First-principles data

Q: What does RPA@r2SCAN give for cubic AuSnBi (F4̄3m)?
A: The structural energy difference relative to the I4mm form is -25.19 meV per atom.